{"formula": "Sc2SbAsO8", "sg": "P-1", "xc": "SevenNet-l3i5 (machine-learned potential)", "volume of the conventional unit cell [Å³]": 137.9, "number of atoms in the cell": 12}
{"formula": "SrCa₂Se₃", "sg": "P-3m1, #164", "xc": "OFR2", "unit cell volume (Z = 1) [Å³]": 160.6, "volume per atom [Å³]": 26.77}
{"formula": "SrGa₂Ge₂", "sg": "P-3m1, #164", "xc": "r²SCAN", "unit cell volume (Z = 1) [Å³]": 116.1, "volume per atom [Å³]": 23.21}
{"formula": "Pd₄Si", "sg": "Cmmm, #65", "xc": "r²SCAN", "cell volume V [Å³]": 151.5, "number of atoms in the cell": 10}
{"formula": "HfPdGe", "sg": "Cmc2₁, #36", "xc": "PET-OMAD-S (machine-learned potential)", "cell volume V [Å³]": 204.6, "number of formula units Z": 4, "volume per atom [Å³]": 17.05}
{"formula": "Mg₂Sn₃O₅", "sg": "R3m, #160", "xc": "GGA-PBEsol", "volume of the unit cell (hexagonal axes) [Å³]": 459.9, "number of formula units Z": 3}
{"formula": "NbNiP2", "sg": "Pnma", "xc": "r²SCAN", "cell volume (16 atoms) [Å³]": 225.3}
{"formula": "FeIr4Cd3", "sg": "P4/mmm", "xc": "HSE", "unit-cell volume (8 atoms) [Å³]": 125.8}
{"formula": "Cs₂PoBr₂Cl₄", "sg": "I4/mmm, #139", "xc": "r²SCAN", "volume of the unit cell [Å³]": 636.4, "number of atoms in the cell": 18}
{"formula": "CdSb₂O₆", "sg": "P4₂/mnm, #136", "xc": "r2SCAN+rVV10", "unit cell volume [Å³]": 219.1, "number of atoms in the cell": 18}
{"formula": "rock salt hafnium mononitride", "xc": "OFR2", "unit cell volume [Å³]": 91.08, "number of atoms in the cell": 8}
{"formula": "ZnCdHg₃STe₄", "sg": "Cm, #8", "xc": "Stillinger-Weber (force field)", "unit cell volume [Å³]": 614.2, "number of formula units Z": 2}